| compound | symmetry | case | method | remark | result | experimental value |
|---|---|---|---|---|---|---|
| Ga3N2P | R32 | - | DFT-r2SCAN | - | electron band mass 0.25 m_e | - |
| FeAsP | Pmn2_1 | - | DFT-r2SCAN | - | maximum phonon wavenumber 478 1/cm; highest Γ-point LO phonon wavenumber 478 1/cm; mean phonon frequency 281 1/cm; Debye temperature θ_D from the average phonon frequency 540 K; maximum phonon gap 0 1/cm; zero-point vibrational energy (ZPVE) 52.3 meV/atom | - |
| ordered SnTe0.125S0.875 | Cm | - | DFT (LDA) | - | electron band mass 0.29 m_e | - |
| HfOsGe | P-62m | (20-21)-oriented surface | DFT-r2SCAN | - | surface energy 2.01 J m⁻² | - |
| Ti6GaSn2 | P-62m | - | DFT-HSE06 | - | electronic density of states near the Fermi level (within about 0.2 eV) 0.566 states/eV per atom | - |
| KPuO(AsO4) | C2/c | - | r2SCAN+U | - | energy above the hull (EAH) 14 meV/atom; D_calc 5.59 g cm⁻³ | - |
| LuBi3O6 | P21/c | wavelength: 193 | DFT-HSE06 | - | index of refraction at λ = 193 nm (HSE06) 2.70; birefringence at 193 nm from the HSE06 band structure 0.175 | - |
| LaPt2Sb2 | P4/nmm | - | DFT-r2SCAN | - | unscreened Drude plasma frequency ħω_p 3.92 eV; smallest principal Drude plasma energy ħω_p 2.80 eV; energy of the lowest plasmon mode 14.40 eV; fraction of incident sunlight absorbed by an opaque specimen 45 %; visible light transmittance of a 10 nm film 26 %; width of the hyperbolic region 0.00 eV | - |
| K2LiInBi2 | Ibam | - | r2SCAN+rVV10 | - | mean K on-site force constant 25 N/m; mean Li on-site force constant 26 N/m; mean In on-site force constant 83 N/m; mean Bi on-site force constant 68 N/m | - |
| WSe2 (tungsten(IV) selenide) | P-6m2 | - | r2SCAN with spin–orbit coupling | The undoped crystal's own electrons and holes change the coefficient by 10 μV/K or more up to 10¹⁸ per cm³ at 900 K, and the second set's often at heavier doping and lower temperature too. Those values hang on the gap, and on giving electrons and holes the same relaxation time. r2SCAN usually makes a gap too narrow. HSE06 gives these bands a gap of 1.46 eV | intrinsic electrical conductivity divided by the relaxation time at 600 K 0.00015 ×10¹⁸ per Ω m s; intrinsic electrical conductivity divided by the relaxation time at 900 K 0.011 ×10¹⁸ per Ω m s | - |
| TiAu4Ag | C2/m | - | SevenNet-0 (machine-learned potential) | - | lowest ω_opt(Γ) (< 0 if imaginary) 21.02 1/cm | - |
| CaPb4Se5 | I4/mmm | - | r2SCAN+rVV10 shifted to the HSE06 gap | - | calculated optical absorption onset relative to E_g 0.07 eV; direct-transition absorption onset at α = 10 × 10⁴ cm⁻¹ 1.94 eV; linear absorption coefficient (direct transitions, 589 nm) 15 per μm; theoretical maximum power conversion efficiency of a 0.5 μm thick solar cell from direct absorption 29.5 % | - |
| La4Ga6IF | R3m | - | r2SCAN+rVV10 | - | calculated bandgap energy 0.00 eV | - |
| NbGa2 | I4_1/amd | - | DFT-r2SCAN | - | ΔE_f -0.34 eV/atom | - |
| Ga2SeS2 | Imm2 | at a temperature of 600 K | DFT-r2SCAN | - | 100 × F_cubic/F_harmonic at classical thermal displacements 25; four-phonon scattering as a percentage of all scattering of heat-carrying phonons 24; 100 × κ_C/(κ_P + κ_C) 2 | - |
| Rb2CuAsO4 | P2_1/m | - | DFT-r2SCAN | - | effective hole mass parallel to b 0.59 m_e | - |
| Au4Al2Sn | R-3m | - | DFT-r2SCAN | - | width of the hyperbolic region 0.00 eV; average interband ε₂ between 800 and 2500 nm 64 | - |
| AgSn3Cl7 | P21 | - | r2SCAN+rVV10 | - | calculated E_g^dir 2.95 eV; calculated band gap with SOC 2.81 eV | - |
| Pm-3m TbHg(110) on I-4 Cu2ZnSnS4(100) | - | - | r2SCAN+rVV10 with HSE06 band edges | this method failed a lab check: a barrier's change between two metals on one substrate; 4f levels left out | φ_Bn 0.32 eV; φ_Bp 1.01 eV | - |
| Ba2Pd(AsO4)2 | C2/m | conduction electrons | r2SCAN with spin–orbit coupling | - | thermopower S with 1e+18 carriers/cm³ at 900 K -763 μV K⁻¹; thermopower S with 1e+19 carriers/cm³ at 900 K -564 μV K⁻¹; thermopower S with 1e+20 carriers/cm³ at 900 K -365 μV K⁻¹; thermopower S with 1e+21 carriers/cm³ at 900 K -159 μV K⁻¹ | - |
| monoclinic double perovskite Sr2InNbO6 | - | (0 0 1)-oriented surface, O termination above 2 Sr, from the bulk band edges | DFT-HSE06 | - | E_vac − E_VBM 5.21 eV | - |
| BiCdO2Cl | P21/m | on the r2SCAN+rVV10 structure | PBEsol-1/2 | - | calculated E_g^dir 4.40 eV | - |
| Y4CoAg | C2/c | (1 0 0)-oriented surface, 12.2 Å thick film | DFT-r2SCAN | doubtful: it includes the strain energy of another functional's geometry | surface energy 1.13 J m⁻² | - |
| C7H7NS4W | P-1 | - | r2SCAN+rVV10 shifted to the HSE06 gap | - | n_∞ 2.22; optical permittivity ε_opt 4.91; n at 589 nm 2.41; long-wavelength Δn 0.282; birefringence at a wavelength of 589 nm 0.365; direct-transition absorption onset at α = 1 × 10⁴ cm⁻¹ 2.30 eV | - |
| AcBi3S6 | P21/m | S vacancy, site 2e at 0.1 0.25 0.93 | r2SCAN+rVV10 with HSE06 band edges | further charges may be stable | zero-phonon line energy E_ZPL for capture of an electron by the defect with charge +1 1.04 eV; Franck-Condon shift d_FC for capture of an electron by a center of charge +1 0.49 eV; average phonon energy for electron capture in charge state +1 17 meV; lower limit of the Huang-Rhys parameter for electron capture at q = +1 28.3; classical energy barrier to non-radiative electron capture by the defect in charge state +1 0.16 eV; photoluminescence peak energy for radiative recombination of a conduction-band electron with the defect in charge state +1 0.55 eV | - |
| Rb2Hg3Pb2S8 | P-1 | - | DFT-r2SCAN | - | m_h* (harmonic average over directions) 1.190 m_e | - |
| La5MgRe3O16 | P-1 | - | DFT-r2SCAN | - | AFM–PM transition temperature T_N 15 K; mean-field estimate of the ordering temperature 30 K; Curie-Weiss temperature θ_CW -29 K; energy width of the spin-wave spectrum 7.8 meV; maximum magnon velocity 4.9 km/s; lowest magnon propagation speed 0.88 km/s | Curie-Weiss temperature = -575 K (pillared perovskite) |
| C4H5N3S | P2_1/c | - | r2SCAN+rVV10 | - | nearest-neighbour C–H distance 1.08 Å; nearest-neighbour C–N distance 1.32 Å; nearest-neighbour C–S distance 1.74 Å | - |
| ordered Sn0.125Ge0.875Te | R3m | - | r2SCAN+rVV10 | - | D_calc 6.13 g cm⁻³; decomposition energy (negative if stable) 30 meV/atom; crystal binding energy relative to isolated atoms 3.31 eV/atom | - |
| Rb3BP2 | C2/c | at a temperature of 300 K | r2SCAN+rVV10 | - | wavenumber below which vibrational modes carry 50% of the heat current 25 1/cm; wavenumber below which vibrational modes carry 90% of the heat current 67 1/cm | - |
| P43212 ZnP2(001) on Fm-3m CdO(100) | - | - | r2SCAN+rVV10 | - | work of separation per unit area 0.77 J m⁻²; minimum atom–atom distance between film and substrate 2.02 Å; interface dipole 0.75 eV | - |
| Ba3HfS5 | I4/mcm | - | r2SCAN+rVV10 | - | Ba 5p electron count per atom (filled states) 6.0; band center ε_5p − E_VBM of occupied Ba states -12.53 eV; Hf 5d electron count per atom (filled states) 2.8; S 3p electron count per atom (filled states) 5.1; band center ε_3p − E_VBM of occupied S states -2.15 eV | - |